{"compound": "W2P3O12", "space_group": "R-3", "method": "r2SCAN+U", "electron effective mass for density of states calculations [m₀]": 13, "effective density of states in the conduction band at 300 K [cm⁻³]": 1.2e+21, "energy separation to the next conduction band of the same spin [eV]": 0.00, "valence-band density-of-states effective mass [m₀]": 24, "valence-band effective DOS at 300 K [cm⁻³]": 3e+21, "separation of the two highest valence bands in the VBM spin channel [eV]": 0.00}
{"compound": "Sr5(PO4)3Cl", "space_group": "P63/m", "method": "r²SCAN", "electron effective mass for density of states calculations [m₀]": 0.49, "effective density of states in the conduction band at 300 K [cm⁻³]": 8.5e+18, "energy separation between the two lowest conduction bands [eV]": 0.67, "effective hole mass [m₀]": 7.1, "valence-band density-of-states effective mass [m₀]": 9.9, "valence-band effective DOS at 300 K [cm⁻³]": 7.9e+20}
{"compound": "Bi2GaK3", "space_group": "Ibam", "method": "r2SCAN+rVV10", "electron effective mass for density of states calculations [m₀]": 0.089, "effective density of states in the conduction band at 300 K [cm⁻³]": 6.6e+17, "energy separation between the two lowest conduction bands [eV]": 0.74, "effective hole mass [m₀]": 1.5, "valence-band density-of-states effective mass [m₀]": 3.2, "valence-band effective DOS at 300 K [cm⁻³]": 1.4e+20}
{"compound": "Ca2TlNaCl8", "space_group": "P2/m", "method": "r2SCAN+rVV10", "electron effective mass for density of states calculations [m₀]": 1.7, "effective density of states in the conduction band at 300 K [cm⁻³]": 5.4e+19, "energy separation between the two lowest conduction bands [eV]": 3.72, "effective hole mass [m₀]": 5.2, "valence-band density-of-states effective mass [m₀]": 5.7, "valence-band effective DOS at 300 K [cm⁻³]": 3.4e+20}
{"compound": "C12H11ClN4O2Pd", "space_group": "C2/m", "method": "r2SCAN+rVV10", "electron effective mass for density of states calculations [m₀]": 4.9, "effective density of states in the conduction band at 300 K [cm⁻³]": 2.8e+20, "energy separation between the two lowest conduction bands [eV]": 0.19, "effective hole mass [m₀]": 35, "valence-band density-of-states effective mass [m₀]": 14, "valence-band effective DOS at 300 K [cm⁻³]": 1.3e+21}
{"compound": "Ti3AlRbO8", "space_group": "Cm", "method": "r²SCAN", "electron effective mass for density of states calculations [m₀]": 5.5, "effective density of states in the conduction band at 300 K [cm⁻³]": 3.2e+20, "energy separation between the two lowest conduction bands [eV]": 0.06, "effective hole mass [m₀]": 2.1, "valence-band density-of-states effective mass [m₀]": 3.1, "valence-band effective DOS at 300 K [cm⁻³]": 1.3e+20}
{"compound": "Mn6OF11", "space_group": "Cm", "method": "r2SCAN+U", "electron effective mass for density of states calculations [m₀]": 1.8, "effective density of states in the conduction band at 300 K [cm⁻³]": 6.1e+19, "energy separation to the next conduction band of the same spin [eV]": 3.78, "opposite-spin CB edge relative to the overall CB minimum [eV]": 2.56, "effective hole mass [m₀]": 5.3, "valence-band density-of-states effective mass [m₀]": 4.6}
{"compound": "RuSrF6", "space_group": "C2", "method": "r²SCAN", "electron effective mass for density of states calculations [m₀]": 31, "effective density of states in the conduction band at 300 K [cm⁻³]": 4.3e+21, "energy separation to the next conduction band of the same spin [eV]": 0.00, "valence-band density-of-states effective mass [m₀]": 28, "valence-band effective DOS at 300 K [cm⁻³]": 3.7e+21, "separation of the two highest valence bands in the VBM spin channel [eV]": 0.03}
{"compound": "TlAgV2O6", "space_group": "C2/c", "method": "r²SCAN", "electron effective mass for density of states calculations [m₀]": 14, "effective density of states in the conduction band at 300 K [cm⁻³]": 1.4e+21, "energy separation between the two lowest conduction bands [eV]": 0.00, "effective hole mass [m₀]": 14, "valence-band density-of-states effective mass [m₀]": 16, "valence-band effective DOS at 300 K [cm⁻³]": 1.6e+21}
{"compound": "SrU2S5", "space_group": "P21/c", "method": "r²SCAN", "electron effective mass for density of states calculations [m₀]": 7.7, "effective density of states in the conduction band at 300 K [cm⁻³]": 5.4e+20, "energy separation to the next conduction band of the same spin [eV]": 0.00, "opposite-spin CB edge relative to the overall CB minimum [eV]": 0.84, "effective hole mass [m₀]": 7.2, "valence-band density-of-states effective mass [m₀]": 5.4}
{"compound": "Cr2SrCs3Cl9", "space_group": "C2", "method": "r2SCAN+U+rVV10", "electron effective mass for density of states calculations [m₀]": 1.5, "effective density of states in the conduction band at 300 K [cm⁻³]": 4.5e+19, "energy separation to the next conduction band of the same spin [eV]": 0.65, "opposite-spin CB edge relative to the overall CB minimum [eV]": 2.31, "effective hole mass [m₀]": 2.7, "valence-band density-of-states effective mass [m₀]": 1.4}
{"compound": "CaCu2O3", "space_group": "Cmmm", "method": "r²SCAN", "electron effective mass for density of states calculations [m₀]": 7.8, "effective density of states in the conduction band at 300 K [cm⁻³]": 5.5e+20, "energy separation to the next conduction band of the same spin [eV]": 0.61, "effective hole mass [m₀]": 1.2, "valence-band density-of-states effective mass [m₀]": 5.8, "valence-band effective DOS at 300 K [cm⁻³]": 3.5e+20}